DFT results

Compound; Space group; Case; Theory; Remark; Result
Sc3AgAl3Sn2; P-62m; -; r2SCAN; -; mean interband ε2 from 800 to 2500 nm 29
BaAuSn(11-20) surface; P63/mmc; 4.7 Å film; r²SCAN+SOC; -; surface energy 0.65 J/m²
Na3Sc3PaSe8; R-3m; -; r²SCAN+rVV10; -; "nearest neighbours (Sc–Se) 2.72 Å; nearest neighbours (Pa–Se) 2.84 Å; nearest neighbours (Na–Se) 2.98 Å"
CH2ClI; Pna21; +1% biaxial strain in the (001) plane; rVV10; -; electron effective mass 1.23 electron masses
CdFeTeO6; P42nm; -; r²SCAN+U; -; sizes of spin moments (with spin-orbit coupling, Fe) 3.91 μB
GaAl2P3; Cc; aluminum self-interstitial (Al_i), in the growth that favours it most; r²SCAN with HSE06 band edges; further charges may be stable; formation energy with Fermi level in mid gap 3.57 eV
AcIrH4; C2/c; -; r2SCAN; -; "electrons per atom (filled shells, Ac 6d) 1.8; band centre from the valence band top (filled shells, Ac 6d) -2.67 eV; electrons per atom (filled shells, Ac 5f) 0.5; band centre from the valence band top (filled shells, Ac 5f) -1.80 eV; electrons per atom (filled shells, Ir 5d) 8.1; band centre from the valence band top (filled shells, Ir 5d) -1.17 eV"
SrHf(BO3)2; R-3; -; r²SCAN+rVV10; -; "density-of-states mass of the electrons 1.62 mₑ; density-of-states mass of the holes 4.49 mₑ; electrons' least distance to the next band, among the states near their edge 0.44 eV; electron mass in the lightest direction 1.26 mₑ; electron mass in the heaviest direction 2.32 mₑ; distance from the electrons' edge to the other spin's 0.00 eV"